compound  space group  method  result
tetragonal CaIn₆Rh  P4/mmm  r²SCAN  bare intraband plasma frequency ħω_p 5.19 eV; minimum unscreened ħω_p over polarizations 5.04 eV; lowest-energy plasmon 11.86 eV; −ε′/ε″ (633 nm) 0.01; α_s (opaque sample) 36 %; luminous transmittance T_lum for a 10 nm thin film 17 %
rhombohedral Al₃Rh₄Y  R3̄m  r²SCAN  heat of formation -1.02 eV per atom
monoclinic N₂S₂Te  C2/m  r2SCAN + spin-orbit coupling  VB spin splitting 0.00 meV; valence-band spin-splitting coefficient α 0.00 eV Å; conduction-electron spin splitting 0.00 meV; linear spin-splitting coefficient of the conduction band 0.00 eV Å
monoclinic C₄Ti₂VZr  C2/m  r²SCAN  heat of formation -0.86 eV per atom